DFT results

We ran r²SCAN on the Na interstitial at the interface between Si0.75Ge0.25 and the Si(110) substrate (1.19×10¹⁴ atoms/cm²) (remark: the alloy is an ordered stand-in) and found that its energy of an interstitial in bulk Si relative to the main interface site is 0.15 eV, its E(interstitial at interface) − E(main interface site) is 0.00 eV and its energy difference, bulk interstitial in Si0.75Ge0.25 minus principal interface site is -0.01 eV.